Q: What does Boltzmann equation in the hybrid HSE06, with Se's mass set to 32.1 give for ordered ZnSe0.5S0.5 (P-4m2) (temperature: 300, mass of: Se, mass: 32.1)?
A: The off-diagonal share of the phonon thermal conductivity at 300 K in an HSE06 BTE calculation with the mass of one atomic species changed is 0.31 %, the Γ_4ph/Γ_total of heat-carrying modes (300 K, BTE, HSE06, modified mass for one element) is 19.8 %, the κL-weighted median phonon MFP at 300 K (HSE06 BTE, one element's atomic mass modified) is 277.8 nm, the a-axis phonon thermal conductivity κph at T = 300 K from HSE06 Boltzmann transport with one element's mass artificially changed is 27.44 W/m·K, the κL along b at 300 K (BTE, HSE06, one element's mass modified) is 27.44 W/m·K and the c-axis κL at 300 K (HSE06, phonon BTE, one element's mass modified) is 27.16 W/m·K.